Simulation summary

Task: estimate the r2SCAN+rVV10 result for trigonal STeZr (P3m1).
Answer: field gradient Vzz (S) 0.76 ×10²¹ V/m², field gradient's asymmetry (S) 0.00, quadrupole coupling size (S) 1.28 MHz and highest NQR line (S) 0.641 MHz

Q: What does r2SCAN+rVV10 with HSE06 band edges give for a cubic ZnTe(110)/tetragonal AgAlSe$_2$(101) junction?
A: The valence offset (film less substrate) is 0.45 eV and the conduction offset (film less substrate) is 0.18 eV.

Q: What does PBEsol give for the (110) face of monoclinic indium gallium telluride InGaTe$_3$ (Cc) (remark: may be polar)?
A: The surface energy is 0.39 J/m².

Q: What does HSE06+D3 give for orthorhombic O$_3$Se (Cmcm) (under 4 GPa pressure)?
A: The longest distance from Se to its first shell of neighbours is 1.596 Å and the change in volume is -24.55 %.

Q: What does r2SCAN+U give for the XPS Mo 3d5/2 signal of monoclinic strontium ytterbium molybdenum oxide Sr$_2$YbMoO$_6$ (P2$_1$/c)?
A: The binding energy from the valence band top is 230.06 eV.

Q: What does r2SCAN+SOC give for orthorhombic rubidium potassium gold sulfide RbKAu$_2$S$_2$ (Amm2)?
A: The valence spin splitting is 0.00 meV, the conduction spin splitting is 8 meV and the conduction spin splitting coefficient α is 0.19 eV Å.

Task: estimate the r2SCAN with HSE06 band edges result for a Nd monovacancy in β-Mo$_2$NdO$_8$Rb (remark: further charges may be stable).
Answer: emission width at 300 K (electron capture at charge -2) 0.80 eV

Q: What does r2SCAN+rVV10 with HSE06 band edges give for the cubic LuPd(111)/monoclinic BiSe$_2$(100) contact (remark: this method failed a lab check: a barrier's change between two metals on one substrate)?
A: The hole barrier is 0.895 eV.

Task: estimate the r2SCAN result for monoclinic strontium manganese nitride Sr$_5$Mn$_2$N$_6$ (C2/c).
Answer: elastic constant (C11) 151 GPa, elastic constant (C12) 52.2 GPa, elastic constant (C13) 45.9 GPa, elastic constant (C22) 113 GPa, elastic constant (C23) 62.0 GPa and elastic constant (C33) 150 GPa

Q: What does r2SCAN give for monoclinic C$_2$SY$_6$ (C2/m)?
A: The volume is 24.1 Å³ per atom.

Task: estimate the r2SCAN+rVV10 result for monoclinic radium iridium chloride RaIrCl$_6$ (C2/c).
Answer: mean electron mass 22.00 electron masses

Task: estimate the r2SCAN result for KMo6S8 (R-3).
Answer: quadrupole coupling size (Mo) 1.17 MHz and highest NQR line (Mo) 0.335 MHz

Task: estimate the HSE06 result for orthorhombic magnesium lanthanum oxide MgLa$_3$O (Pmmm).
Answer: lowest optical phonon at the zone centre (negative if imaginary) 62.20 cm⁻¹

Task: estimate the HSE06+SOC result for conduction electrons in rhombohedral BS$_2$Tl (R$\bar{3}$m).
Answer: Seebeck coefficient at 600 K (doping 1e+18 per cm³) -641 μV/K, Seebeck coefficient at 600 K (doping 1e+19 per cm³) -443 μV/K, Seebeck coefficient at 600 K (doping 1e+20 per cm³) -244 μV/K and Seebeck coefficient at 600 K (doping 1e+21 per cm³) -44 μV/K

Q: What does HSE06 give for tetragonal AsLa$_2$O$_2$SbZn$_2$ (P4mm)?
A: The lowest optical phonon at the zone centre (negative if imaginary) is 55.98 cm⁻¹.

Task: estimate the r2SCAN+SOC result for conduction electrons in half-Heusler BiNiY (F$\bar{4}$3m) (remark: The undoped crystal's own electrons and holes change the coefficient by 10 μV/K or more up to 10¹⁸ per cm³ at 300 K, up to 10²⁰ at 600 K and up to 10²⁰ at 900 K, and the second set's often at heavier doping and lower temperature too. Those values, of which some even have their sign reversed, hang on the gap, and on giving electrons and holes the same relaxation time. HSE06 gives these bands a gap of 0.17 eV).
Answer: Seebeck coefficient at 900 K (doping 1e+18 per cm³) -15 μV/K, Seebeck coefficient at 900 K (doping 1e+19 per cm³) -41 μV/K, Seebeck coefficient at 900 K (doping 1e+20 per cm³) -212 μV/K and Seebeck coefficient at 900 K (doping 1e+21 per cm³) -146 μV/K

Q: What does r2SCAN+rVV10 with HSE06 band edges give for a Sc self-interstitial in orthorhombic scandium gallium telluride Sc$_3$GaTe$_6$ (Cmc2$_1$) (remark: further charges may be stable)?
A: The transition level above valence band (+3/+2) is 0.12 eV, the transition level below conduction band (+3/+2) is 0.94 eV, the transition level above valence band (+2/+1) is 0.66 eV and the transition level below conduction band (+2/+1) is 0.39 eV.

Q: What does r2SCAN+rVV10 give for SnSe7 (P-1)?
A: The energy of formation is -0.12 eV per atom.

Q: What does r2SCAN+SOC give for hexagonal sodium strontium bismuth antimonide Na$_3$Sr$_3$BiSb$_2$ (P$\bar{6}$2m)?
A: The r2SCAN gap with the coupling is 0.95 eV.

Task: estimate the r2SCAN+D3(BJ) result for γ-InSe (ε_[1$\bar{1}$00] = -2%, uniaxial).
Answer: energy relative to the unstrained cell 2.239 meV/atom and uniaxial stress, positive in tension -1.207 GPa

Task: estimate the r2SCAN+U+rVV10 result for trigonal potassium manganese bromide K$_6$Mn$_3$Br$_{14}$ (P3).
Answer: other spins edge below the valence band top 0.70 eV and other spins edge above the conduction band bottom 2.37 eV

Q: What does r2SCAN+rVV10 give for orthorhombic InSTe (Cmcm)?
A: The field gradient Vzz (S) is -3.36 ×10²¹ V/m², the field gradient's asymmetry (S) is 0.83, the quadrupole coupling size (S) is 5.64 MHz and the highest NQR line (S) is 3.13 MHz.

Task: estimate the r2SCAN result for MgHfCoPt (F-43m).
Answer: electrons per atom (filled shells, Hf 5d) 3.3, band centre from the Fermi level (filled shells, Hf 5d) -2.75 eV, electrons per atom (filled shells, Co 3d) 7.9, band centre from the Fermi level (filled shells, Co 3d) -2.03 eV, electrons per atom (filled shells, Pt 5d) 9.0 and band centre from the Fermi level (filled shells, Pt 5d) -4.14 eV

Task: estimate the r2SCAN+rVV10 result for monoclinic Cl$_2$OTa (C2/m).
Answer: barrier to sliding 4.91 meV/Å² and barrier to sliding, at the harder gap if there are two 4.91 meV/Å²